Ca4IrIn (space group P-1) by r²SCAN => states at the Fermi level per eV per atom of its element (Ca 3d) 0.26, states at the Fermi level per eV per atom of its element (Ir 5d) 0.18, states at the Fermi level per eV per atom of its element (In 5s) 0.022, states at the Fermi level per eV per atom of its element (In 5p) 0.57
Ca₃Ga₂Si₂ (space group Immm) by r²SCAN => states at the Fermi level per eV per atom of its element (Ca 3d) 0.27, states at the Fermi level per eV per atom of its element (Ga 4s) 0.038, states at the Fermi level per eV per atom of its element (Ga 4p) 0.20, states at the Fermi level per eV per atom of its element (Si 3p) 0.14
Pt₈Al₂Ge (space group C2/m) by r²SCAN => states at the Fermi level per eV per atom of its element (Pt 5d) 0.38, states at the Fermi level per eV per atom of its element (Al 3p) 0.18, states at the Fermi level per eV per atom of its element (Ge 4s) 0.062, states at the Fermi level per eV per atom of its element (Ge 4p) 0.14
Ca₄PdZn (space group P4/mmm) by r²SCAN => states at the Fermi level per eV per atom of its element (Ca 3d) 0.55, states at the Fermi level per eV per atom of its element (Pd 4d) 0.050, states at the Fermi level per eV per atom of its element (Zn 3d) 0.006
YFe₂GaC (space group Cmcm) by r²SCAN => states at the Fermi level per eV per atom of its element (Y 4d) 0.31, states at the Fermi level per eV per atom of its element (Fe 3d) 0.60, states at the Fermi level per eV per atom of its element (Ga 4s) 0.018, states at the Fermi level per eV per atom of its element (Ga 4p) 0.28, states at the Fermi level per eV per atom of its element (C 2p) 0.19
Zr₄FeAg (space group P4/mcc) by r²SCAN => states at the Fermi level per eV per atom of its element (Zr 4d) 0.81, states at the Fermi level per eV per atom of its element (Fe 3d) 0.47, states at the Fermi level per eV per atom of its element (Ag 4d) 0.051
Ba₂Ir₂ZnSn₃ (space group Cm) by r²SCAN => states at the Fermi level per eV per atom of its element (Ba 5d) 0.40, states at the Fermi level per eV per atom of its element (Ir 5d) 0.45, states at the Fermi level per eV per atom of its element (Zn 3d) 0.013, states at the Fermi level per eV per atom of its element (Sn 5s) 0.034, states at the Fermi level per eV per atom of its element (Sn 5p) 0.38
Ti₃SnN₂ (space group P6₃/mmc) by r²SCAN => states at the Fermi level per eV per atom of its element (Ti 3d) 0.96, states at the Fermi level per eV per atom of its element (Sn 5s) 0.053, states at the Fermi level per eV per atom of its element (Sn 5p) 0.18, states at the Fermi level per eV per atom of its element (N 2p) 0.17
Sr₅Mg₄In (space group P4/mmm) by r²SCAN => states at the Fermi level per eV per atom of its element (Sr 4d) 0.92, states at the Fermi level per eV per atom of its element (In 5s) 0.028, states at the Fermi level per eV per atom of its element (In 5p) 0.77
PuS (plutonium monosulfide) (space group R3̄m) by r²SCAN => states at the Fermi level per eV per atom of its element (Pu 6d) 0.058, states at the Fermi level per eV per atom of its element (Pu 5f) 0.80, states at the Fermi level per eV per atom of its element (S 3p) 0.035
SmNi₂B₂ (space group C2/c) by r²SCAN => states at the Fermi level per eV per atom of its element (Sm 5d) 0.58, states at the Fermi level per eV per atom of its element (Ni 3d) 0.43, states at the Fermi level per eV per atom of its element (B 2p) 0.29
Y3Pd4P4 (space group Immm) by r²SCAN => states at the Fermi level per eV per atom of its element (Y 4d) 0.31, states at the Fermi level per eV per atom of its element (Pd 4d) 0.34, states at the Fermi level per eV per atom of its element (P 3p) 0.42